Computed values

r²SCAN+U predicts that YCoF7 (space group P21/c) has a Bader partial charge averaged over Y sites of 2.45 e, a Bader partial charge averaged over Co sites of 2.05 e and a Bader partial charge averaged over F sites of -0.64 e.

r²SCAN with HSE06's shift predicts that amorphous Al-Si-O-N (cation ratio Al:Si = 73:27, N/(N+O) = 0.47) (remark: a learned potential made the glass) has a theoretical Tauc gap of 4.662 eV and a refractive index at a wavelength of 633 nm of 1.866.